According to DFT-r2SCAN, Ag2PbCdO4 (C2/m, No. 12) has a total magnetic moment per formula unit of 0.00 μB. At the r2SCANh level, Ba6SrPdSn8O24 (Amm2) shows a net magnetic moment of 0.00 μB per formula unit. According to DFT-r2SCAN, β-strontium orthosilicate has a total spin moment of 0.00 μB/formula unit. According to DFT-r2SCAN, Zr2ZnGa3 (Cm, No. 8) has a total magnetic moment of 0.00 μB per formula unit. At the DFT-r2SCAN level, PdCoNiRhO6 (R3, No. 146) (remark: another spin order may be lower) shows a magnetic moment per formula unit of 2.00 μB. At the r2SCAN+rVV10 level, MgCd4S5 (I-4) shows a net magnetic moment of 0.00 μB/formula unit. At the r2SCAN+rVV10 level, LaRh(BO3)2 (R-3) shows a total magnetic moment of 0.00 μB per formula unit. According to DFT-PBE, Ni2CdO4 (I41/a) has a magnetic moment of 2.00 μB/formula unit. At the r2SCAN+U level, AgTiF6 (P21/c, No. 14) shows a magnetic moment per formula unit of 0.00 μB. According to DFT-r2SCAN, Ru4AlSi3 (P4/mmm, No. 123) has a net moment of 0.00 μB/formula unit. At the r2SCAN+rVV10 level, NaMgCl3 (R3c, No. 161) shows a magnetic moment per formula unit of 0.00 μB. According to DFT-r2SCAN, Eu2PH2 (P-3m1, No. 164) has a magnetic moment per formula unit of 0.00 μB. At the HSEsol level, AgBeSiP5 (I-4) shows a magnetic moment per formula unit of 0.00 μB. At the r2SCAN+D4 level, IrTeCl (Pnma, No. 62) shows a net magnetic moment of 0.00 μB per formula unit. According to DFT (LDA), MnFePd3Ni3 (Amm2) (remark: another spin order may be lower) has a net magnetic moment of 9.25 μB per formula unit. At the DFT-r2SCAN level, ScMg2Si2 (P21/m, No. 11) shows a net magnetic moment of 0.1 μB per formula unit.